Computed values

Calculations on TaNbGaC (space group P63mc) with r2SCAN yield a bulk modulus B_0 of 199 GPa. Calculations on orthorhombic SrZrSe₃ (space group No. 62) with r2SCAN+rVV10 and r2SCAN yield a dimensionless Fröhlich coupling strength for electrons of 1.48, a polaron binding energy E_pol (electron) of 38 meV, a polaron effective mass m*_p (electron) of 0.77 m_0, a Fröhlich coupling constant α for holes of 1.22, a h⁺ polaron binding energy of 31 meV and an effective mass of the hole polaron of 0.51 m_0.